Pt2HgZn [P4/mmm]; DFT-PBE; unit cell volume 65.28 Å³; number of atoms in the cell 4; volume per atom 16.32 Å³
In₂GaAl₃P₆ [P31m, no. 157]; DFT-PBEsol; unit cell volume (12 atoms) 262.9 Å³
LiBa₂TiO₆ [Fm3̄m, no. 225]; DFT (r2SCAN); unit cell volume (40 atoms) 538.8 Å³; volume per atom 13.47 Å³
CaCe₃V₄O₁₆ [P4̄m2, no. 115]; r2SCAN+U; unit cell volume 342.0 Å³; number of formula units Z 1
RhNiZn₂ [P4/mmm, no. 123]; MACE-MPA-0 (machine-learned potential); unit cell volume (4 atoms) 52.29 Å³
Ta₂W₂CN₃ [Fmm2, no. 42]; DFT-PBE; unit cell volume (Z = 4) 342.2 Å³
Mo₃IrCuAl₃ [P3m1, no. 156]; PET-OMAD-S (machine-learned potential); unit cell volume 123.1 Å³; number of formula units Z 1
tetragonal pentatungsten trisilicide; DFT (r2SCAN); unit cell volume (32 atoms) 457.0 Å³
Mg₃Zn₂Cd₃Se₈ [Pm, no. 6]; PET-OMat-S (machine-learned potential); unit cell volume (16 atoms) 434.4 Å³
ZnInGaTe₄ [I4̄, no. 82]; rSCAN; unit cell volume 450.9 Å³; number of formula units Z 2
Mo2CoNi2Si4 [Imm2]; DFT (r2SCAN); unit cell volume (Z = 2) 249.2 Å³
BiGaPAs [Pmm2, no. 25]; PBE+D3(BJ); unit cell volume 110.0 Å³; number of atoms in the cell 4; volume per atom 27.50 Å³
Pd₂ZrGa [Fm3̄m, no. 225]; DFT (r2SCAN); unit cell volume (Z = 4) 263.7 Å³; volume per atom 16.48 Å³
V2S3Te [Imm2]; PBE+D3(BJ); unit cell volume 434.4 Å³; number of atoms in the cell 24; volume per atom 18.10 Å³
ordered Sn₀.₅Si₀.₅O₂ [I4₁md, no. 109]; DFT-PBE; unit cell volume 248.5 Å³; number of atoms in the cell 24; volume per atom 10.35 Å³
MgBe2S3 [Cmc21]; hybrid DFT (HSE06); unit cell volume 400.6 Å³; number of formula units Z 4
α-Ta2C [P-3m1]; vdW-DF2; unit cell volume (Z = 1) 43.92 Å³; volume per atom 14.64 Å³
Cd₂ZnS₂Se [I4̄m2, no. 119]; Stillinger-Weber (force field); unit cell volume (Z = 2) 286.3 Å³; volume per atom 23.85 Å³
BiGaTe2 [R-3m]; HSE06+D3; unit cell volume (hexagonal axes) 347.2 Å³; number of formula units Z 3
InGa₂AsSb₂ [Cm, no. 8]; DFT (LDA); unit cell volume 331.9 Å³; number of formula units Z 2; volume per atom 27.66 Å³
CoFe [R-3m]; DFT-PBEsol; unit cell volume (hexagonal axes) 64.90 Å³; number of atoms in the cell 6
BaHg [Pm3̄m, no. 221]; rSCAN; unit cell volume 73.73 Å³; number of atoms in the cell 2
TiAu₄ [I4/m, no. 87]; DFT-PBEsol; unit cell volume (Z = 2) 165.2 Å³
InGa₅P₆ [R3, no. 146]; GFN1-xTB (tight binding); unit cell volume (hexagonal axes) 824.3 Å³; number of atoms in the cell 36